compound & space group & system & theory & percentage of magnetic-ion-derived states at the poorer edge of the DMFT gap Eg, reported as 0 if Eg is zero or set by a wide band [%] \\
\hline
Ru₂B₃ (ruthenium boride) & P6₃/mmc & - & r2SCAN+DMFT at 600 K with a fixed double counting & 0.00 \\
Cu6CrO8 & Fm-3m & - & r2SCAN+DMFT at 600 K & 52 \\
Cr₂B₃ (chromium boride) & Cmcm & u: 3.9, double counting: fixed, bands: pbesol, kelvin: 600 & PBEsol+DMFT at 600 K with U = 3.9 eV and a fixed double counting & 0.00 \\
Nb₄Fe₃CoSb₄ (niobium iron cobalt antimonide) & P4̄3m & double counting: fixed, bands: pbesol, kelvin: 600 & PBEsol+DMFT at 600 K with a fixed double counting & 0.00 \\
Mg2VO3 & P-3m1 & u: 3.1, double counting: following, bands: r2scan, kelvin: 600 & r2SCAN+DMFT at 600 K with U = 3.1 eV & 93 \\
rock-salt VN & Fm-3m & double counting: fixed, bands: pbesol, kelvin: 600 & PBEsol+DMFT at 600 K with a fixed double counting & 0.00 \\